Formula  Space group  System  Functional  Remark  Result  observed
CdCo2AsP  I4mm  -  PBEsol+DMFT  -  Sommerfeld coefficient γ 13.480 mJ/(mol K²)  -
Ga3Sn5  P4/mmm  -  r²SCAN  -  energy above hull (E_hull) 228 meV per atom; cohesive energy 2.87 eV atom⁻¹; electronic density of states at the Fermi level N(E_F) 0.52 per eV per atom; unrenormalized Sommerfeld coefficient γ_0 9.68 mJ/(mol K²); density 6.93 g/cm³; DFT+SOC formation energy 0.232 eV atom⁻¹  -
Nb3Te5  P1  -  r²SCAN+rVV10  -  energy above hull (E_hull) 45 meV per atom; cohesive energy 4.61 eV atom⁻¹; electronic density of states at the Fermi level N(E_F) 0.31 per eV per atom; unrenormalized Sommerfeld coefficient γ_0 5.92 mJ/(mol K²); density 7.40 g/cm³; DFT+SOC formation energy -0.502 eV atom⁻¹  -
MgSe  R3m  -  GGA-PBEsol  -  direction-averaged CLTE at room temperature 5.166 10⁻⁶/K; Grüneisen constant γ at room temperature 0.509; C_p at room temperature 46.10 J/(mol K); entropy at 298.15 K 65.76 J/(mol K)  MgSe (phase not stated): standard entropy = 62.8 J/(mol K) (298 K); MgSe (rock salt, Fm-3m): heat capacity = 47.98 J/(mol K) (298 K)
Sc2CrZrS6  R3  -  r²SCAN  -  energy above hull (E_hull) 67 meV per atom; cohesive energy 5.26 eV atom⁻¹; electronic density of states at the Fermi level N(E_F) 0.30 per eV per atom; unrenormalized Sommerfeld coefficient γ_0 7.0 mJ/(mol K²); density 3.44 g/cm³  -
glassy silicon-carbon (62 at.% Si and 38 at.% C, mass density 2.430 g cm⁻³)  -  -  r²SCAN+rVV10  a learned potential made the glass  phonon entropy S_ph (T = 300 K) 1.61 k_B per atom; phonon zero-point energy 87.3 meV per atom  -
Fe8Ge  I4/mmm  -  r²SCAN  -  energy above hull (E_hull) 87 meV per atom; cohesive energy 4.54 eV atom⁻¹; electronic density of states at the Fermi level N(E_F) 0.69 per eV per atom; unrenormalized Sommerfeld coefficient γ_0 14.76 mJ/(mol K²); density 7.92 g/cm³  -
BaSr4In2  R-3m  -  r²SCAN  -  energy above hull (E_hull) 32 meV per atom; cohesive energy 2.36 eV atom⁻¹; electronic density of states at the Fermi level N(E_F) 0.17 per eV per atom; unrenormalized Sommerfeld coefficient γ_0 2.87 mJ/(mol K²); density 4.08 g/cm³  -
Pd3Ag5Au2  P-1  -  r²SCAN  -  energy above hull (E_hull) 9 meV per atom; cohesive energy 3.45 eV atom⁻¹; electronic density of states at the Fermi level N(E_F) 0.29 per eV per atom; unrenormalized Sommerfeld coefficient γ_0 6.7 mJ/(mol K²); density 12.59 g/cm³; DFT+SOC formation energy -0.101 eV atom⁻¹  -
SrTiSb  I4/mmm  biaxial ε_∥ = +0.5%, (110) plane  PBEsol+DMFT  -  Sommerfeld coefficient γ 13.773 mJ/(mol K²)  -
amorphous Ge19Te74S7  -  -  r²SCAN+rVV10  a learned potential made the glass  phonon entropy S_ph (T = 300 K) 5.74 k_B per atom; phonon zero-point energy 20.8 meV per atom  -
Hg5Sb2Br5  P-1  -  r²SCAN+rVV10  -  energy above hull (E_hull) 112 meV per atom; cohesive energy 1.70 eV atom⁻¹; electronic density of states at the Fermi level N(E_F) 0.12 per eV per atom; unrenormalized Sommerfeld coefficient γ_0 3.4 mJ/(mol K²); density 7.56 g/cm³; DFT+SOC formation energy -0.295 eV atom⁻¹  -
MoV2  Fd-3m  -  GGA-PBEsol  -  softest optical mode frequency at q = 0 (negative if unstable) 183.8 cm^-1; direction-averaged CLTE at room temperature 5.617 10⁻⁶/K; Grüneisen constant γ at room temperature 1.401; C_p at room temperature 70.02 J/(mol K); entropy at 298.15 K 82.65 J/(mol K)  -
Bi4CuTe7  P-3m1  -  r²SCAN+rVV10  -  energy above hull (E_hull) 57 meV per atom; cohesive energy 2.83 eV atom⁻¹; electronic density of states at the Fermi level N(E_F) 0.57 per eV per atom; unrenormalized Sommerfeld coefficient γ_0 16.2 mJ/(mol K²); density 7.72 g/cm³; DFT+SOC formation energy -0.117 eV atom⁻¹  -
CaBi2IrO8  Cmmm  -  r²SCAN  -  energy above hull (E_hull) 82 meV per atom; cohesive energy 4.34 eV atom⁻¹; electronic density of states at the Fermi level N(E_F) 0.11 per eV per atom; unrenormalized Sommerfeld coefficient γ_0 3.2 mJ/(mol K²); density 7.88 g/cm³; DFT+SOC formation energy -1.226 eV atom⁻¹  -
Sc3Rh3Ga8  Immm  -  r²SCAN  -  energy above hull (E_hull) 81 meV per atom; cohesive energy 4.34 eV atom⁻¹; electronic density of states at the Fermi level N(E_F) 0.49 per eV per atom; unrenormalized Sommerfeld coefficient γ_0 16.1 mJ/(mol K²); density 7.12 g/cm³  -
LiGdUF8  I-4  -  harmonic phonons (r²SCAN+U, with PBEsol+U's Born charges)  -  phonon entropy at 298 K calculated with r²SCAN+U 283 J/(mol K); harmonic lattice specific heat at T = 298 K at the r²SCAN+U level 236 J/(mol K); wavenumber of the softest cell-doubling mode from r²SCAN+U (negative when imaginary) 30 cm^-1; high-to-low edge ratio of the lowest vibrational band gap in r2SCAN with a Hubbard U correction (1 if no gap exists) 1.06; highest zone-centre mode frequency from r²SCAN+U, neglecting LO–TO splitting 498 cm^-1; r2SCAN+U frequency of the lowest zone-center optical mode (imaginary reported as negative) 105 cm^-1  -
Cr2P  P-62m  -  r²SCAN  -  energy above hull (E_hull) 0.0 meV per atom; cohesive energy 3.86 eV atom⁻¹; electronic density of states at the Fermi level N(E_F) 0.59 per eV per atom; unrenormalized Sommerfeld coefficient γ_0 4.14 mJ/(mol K²); density 5.66 g/cm³  -
Sc2Ti2BiSb  I4mm  -  PBEsol+DMFT  -  Sommerfeld coefficient γ 19.590 mJ/(mol K²)  -
RhAuBi6  R-3  -  r²SCAN+rVV10  -  energy above hull (E_hull) 81 meV per atom; cohesive energy 3.12 eV atom⁻¹; electronic density of states at the Fermi level N(E_F) 0.49 per eV per atom; unrenormalized Sommerfeld coefficient γ_0 9.36 mJ/(mol K²); density 11.53 g/cm³; DFT+SOC formation energy 0.017 eV atom⁻¹  -
RuPd2NiSi4  Pm  -  PBEsol+DMFT  -  Sommerfeld coefficient γ 4.560 mJ/(mol K²)  -
Ag5Hg2In5(SO4)12  P2/m  -  a learned potential, harmonic, on a structure that the potential relaxed and DFT didn't  -  upper-to-lower edge frequency ratio of the lowest phonon band gap (machine-learning potential, 1 if no gap) 1.23; ZPE (MLIP) 89.4 meV per atom; MLIP vibrational entropy S_vib at 298 K 1526 J/(mol K)  -
Ti2Ta2C3(001) surface  C2/m  5.2 Å thin film  PBEsol+DMFT  -  Sommerfeld coefficient γ 18.529 mJ/(mol K²)  -
Y4ScS4  I4/m  -  r²SCAN  -  energy above hull (E_hull) 48 meV per atom; cohesive energy 5.56 eV atom⁻¹; electronic density of states at the Fermi level N(E_F) 0.63 per eV per atom; unrenormalized Sommerfeld coefficient γ_0 13.32 mJ/(mol K²); density 4.42 g/cm³  -